Computed values

When ScInAl2N4 (Pm) is calculated with PET-MAD-S 1.6 (machine-learned potential), the volume of the unit cell (8 atoms) is 101.1 Å³ and the volume per atom is 12.64 Å³. We ran PBE on MnGa4 (Im-3m) and found that its volume of the unit cell is 176.7 Å³ and its number of formula units Z is 2.